GGA-PBEsol predicts that Sc2HfN3 [Immm] (wavelength: 633, thickness: 10) has a contrast of the reflectance between polarisations at 633 nm of 6 points and a redness a* less yellowness b* of 36.5.

GGA-PBEsol predicts that Sc2Hf5N8 [I4/mmm] (wavelength: 633, thickness: 10) has a contrast of the reflectance between polarisations at 633 nm of 17 points, a mean absorption of a small sphere in water from 400 to 700 nm of 8.5 μm² per μm³, a mean absorption of a small sphere in water from 700 to 1350 nm of 24.6 μm² per μm³ and a mean ε2 of the transitions between bands from 800 to 2500 nm of 1.2.